First-principles data

Y2CoTiO6 (P2_1/c); r2SCAN+U; B/G: 2.25; speed of longitudinal sound waves: 7.27 km s⁻¹; shear wave velocity: 3.84 km s⁻¹; average sound velocity: 4.29 km s⁻¹; θ_D: 568 K; glass limit of κ_lat: 1.6 W/(m·K)
In3AsSe3 (Cm); HSE06+SOC; undoped Seebeck coefficient at 600 K in the density-of-states scattering model: -724 μV K⁻¹; undoped Seebeck coefficient at 900 K in the density-of-states scattering model: -472 μV K⁻¹
Mo2N (001) contact to ScNiSb (100); r2SCAN+rVV10 with HSE06 band edges (remark: this method failed a lab check: a barrier's change between two metals on one substrate); electron barrier height: 0.214 eV; hole barrier height: 0.146 eV
Ag (111) bonded to Al-ended Ta2AlC (0001); r2SCAN+rVV10; W_sep: 2.70 J m-2; work of adhesion W_ad (at most 2γ_metal): 2.48 J m-2; contact angle: 0 deg; film–substrate separation: 2.22 angstrom
MoRuP (Pnma); DFT (r2SCAN); 11 component of the elastic stiffness tensor in Voigt notation: 369 GPa; 12 component of the elastic stiffness tensor in Voigt notation: 229 GPa; 13 component of the elastic stiffness tensor in Voigt notation: 190 GPa; 22 component of the elastic stiffness tensor in Voigt notation: 411 GPa; 23 component of the elastic stiffness tensor in Voigt notation: 193 GPa; 33 component of the elastic stiffness tensor in Voigt notation: 503 GPa
SrZnSnF6 (P312); DFT (r2SCAN); 3d-projected electron count per Zn site in the occupied bands: 10; occupied Zn 3d band centre relative to the VBM: -4.53 eV; 5s-projected electron count per Sn site in the occupied bands: 1.9; occupied Sn 5s band centre relative to the VBM: -3.34 eV; 5p-projected electron count per Sn site in the occupied bands: 0.7; occupied Sn 5p band centre relative to the VBM: -4.54 eV
YScPTe (R3m); DFT (r2SCAN); Y 4d projected DOS at the Fermi level (states/eV per Y atom): 0.99; Sc 3d projected DOS at the Fermi level (states/eV per Sc atom): 0.77; P 3p projected DOS at the Fermi level (states/eV per P atom): 0.058; Te 5s projected DOS at the Fermi level (states/eV per Te atom): 0.005; Te 5p projected DOS at the Fermi level (states/eV per Te atom): 0.053
La4AgAuSi4 (Cm); WC; ΔH_f: -0.71 eV/atom